DFT results

[r2SCAN+SOC] Sr2SnF8 [C2/m], holes in the valence band: thermoelectric power (TEP) at 600 K with doping of 1e+18 per cubic centimetre = 779 μV/K, thermoelectric power (TEP) at 600 K with doping of 1e+19 per cubic centimetre = 581 μV/K, thermoelectric power (TEP) at 600 K with doping of 1e+20 per cubic centimetre = 382 μV/K, thermoelectric power (TEP) at 600 K with doping of 1e+21 per cubic centimetre = 184 μV/K
[r2SCAN+SOC] SrIrIn4 [Pmma], holes in the valence band (remark: The undoped crystal's own electrons and holes change the coefficient by 10 μV/K or more up to 10²¹ per cm³ at 300 K, up to 10²¹ at 600 K and up to 10²¹ at 900 K, and the second set's often at heavier doping and lower temperature too. Those values hang on the overlap, and on giving electrons and holes the same relaxation time. HSE06 gives these bands no gap): thermoelectric power (TEP) at 600 K with doping of 1e+18 per cubic centimetre = 3 μV/K, thermoelectric power (TEP) at 600 K with doping of 1e+19 per cubic centimetre = 3 μV/K, thermoelectric power (TEP) at 600 K with doping of 1e+20 per cubic centimetre = 3 μV/K, thermoelectric power (TEP) at 600 K with doping of 1e+21 per cubic centimetre = 2 μV/K
[r2SCAN+SOC] Hf3O3N2 [Cm], holes in the valence band: thermoelectric power (TEP) at 600 K with doping of 1e+18 per cubic centimetre = 754 μV/K, thermoelectric power (TEP) at 600 K with doping of 1e+19 per cubic centimetre = 556 μV/K, thermoelectric power (TEP) at 600 K with doping of 1e+20 per cubic centimetre = 359 μV/K, thermoelectric power (TEP) at 600 K with doping of 1e+21 per cubic centimetre = 170 μV/K
[HSE06+SOC] forsterite (Mg2SiO4) [Pnma], electrons: thermoelectric power (TEP) at 600 K with doping of 1e+18 per cubic centimetre = -472 μV/K, thermoelectric power (TEP) at 600 K with doping of 1e+19 per cubic centimetre = -277 μV/K, thermoelectric power (TEP) at 600 K with doping of 1e+20 per cubic centimetre = -110 μV/K
[r2SCAN+SOC] weberite-type Na2Te2O7, conduction-band electrons: thermoelectric power (TEP) at 600 K with doping of 1e+18 per cubic centimetre = -481 μV/K, thermoelectric power (TEP) at 600 K with doping of 1e+19 per cubic centimetre = -286 μV/K, thermoelectric power (TEP) at 600 K with doping of 1e+20 per cubic centimetre = -116 μV/K
[r2SCAN+SOC] BiInS [C2/m], holes in the valence band (remark: The undoped crystal's own electrons and holes change the coefficient by 10 μV/K or more up to 10¹⁹ per cm³ at 600 K and up to 10¹⁹ at 900 K, and the second set's often at heavier doping and lower temperature too. Those values hang on the gap, and on giving electrons and holes the same relaxation time. r2SCAN usually makes a gap too narrow. HSE06 gives these bands a gap of 0.41 eV): thermoelectric power (TEP) at 600 K with doping of 1e+18 per cubic centimetre = 116 μV/K, thermoelectric power (TEP) at 600 K with doping of 1e+19 per cubic centimetre = 342 μV/K, thermoelectric power (TEP) at 600 K with doping of 1e+20 per cubic centimetre = 179 μV/K, thermoelectric power (TEP) at 600 K with doping of 1e+21 per cubic centimetre = 35 μV/K
[r2SCAN+SOC] K2CuTaSe4 [Fddd], holes: thermoelectric power (TEP) at 600 K with doping of 1e+18 per cubic centimetre = 737 μV/K, thermoelectric power (TEP) at 600 K with doping of 1e+19 per cubic centimetre = 539 μV/K, thermoelectric power (TEP) at 600 K with doping of 1e+20 per cubic centimetre = 342 μV/K, thermoelectric power (TEP) at 600 K with doping of 1e+21 per cubic centimetre = 156 μV/K
[r2SCAN+SOC] In2Si2O7 [C2/m], holes in the valence band (remark: The holes are so heavy that they may hop rather than move in bands, which the calculation assumes): thermoelectric power (TEP) at 600 K with doping of 1e+18 per cubic centimetre = 872 μV/K, thermoelectric power (TEP) at 600 K with doping of 1e+19 per cubic centimetre = 673 μV/K, thermoelectric power (TEP) at 600 K with doping of 1e+20 per cubic centimetre = 475 μV/K, thermoelectric power (TEP) at 600 K with doping of 1e+21 per cubic centimetre = 276 μV/K
[r2SCAN+SOC] HfS3 [Cmcm], holes (remark: The undoped crystal's own electrons and holes change the coefficient by 10 μV/K or more up to 10¹⁸ per cm³ at 900 K, and the second set's often at heavier doping and lower temperature too. Those values hang on the gap, and on giving electrons and holes the same relaxation time. r2SCAN usually makes a gap too narrow. HSE06 gives these bands a gap of 1.79 eV): thermoelectric power (TEP) at 600 K with doping of 1e+18 per cubic centimetre = 662 μV/K, thermoelectric power (TEP) at 600 K with doping of 1e+19 per cubic centimetre = 465 μV/K, thermoelectric power (TEP) at 600 K with doping of 1e+20 per cubic centimetre = 278 μV/K, thermoelectric power (TEP) at 600 K with doping of 1e+21 per cubic centimetre = 139 μV/K
[HSE06+SOC] BaSr2Ti2O7 [I4/mmm], electrons: thermoelectric power (TEP) at 600 K with doping of 1e+18 per cubic centimetre = -607 μV/K, thermoelectric power (TEP) at 600 K with doping of 1e+19 per cubic centimetre = -409 μV/K, thermoelectric power (TEP) at 600 K with doping of 1e+20 per cubic centimetre = -215 μV/K, thermoelectric power (TEP) at 600 K with doping of 1e+21 per cubic centimetre = -51 μV/K
[r2SCAN+SOC] Ca3V2O8 [R-3m], conduction-band electrons: thermoelectric power (TEP) at 600 K with doping of 1e+18 per cubic centimetre = -771 μV/K, thermoelectric power (TEP) at 600 K with doping of 1e+19 per cubic centimetre = -572 μV/K, thermoelectric power (TEP) at 600 K with doping of 1e+20 per cubic centimetre = -374 μV/K, thermoelectric power (TEP) at 600 K with doping of 1e+21 per cubic centimetre = -180 μV/K
[HSE06+SOC] BaTi4(PO4)6 [R-3], electrons (remark: The electrons are so heavy that they may hop rather than move in bands, which the calculation assumes): thermoelectric power (TEP) at 600 K with doping of 1e+18 per cubic centimetre = -840 μV/K, thermoelectric power (TEP) at 600 K with doping of 1e+19 per cubic centimetre = -642 μV/K, thermoelectric power (TEP) at 600 K with doping of 1e+20 per cubic centimetre = -444 μV/K, thermoelectric power (TEP) at 600 K with doping of 1e+21 per cubic centimetre = -247 μV/K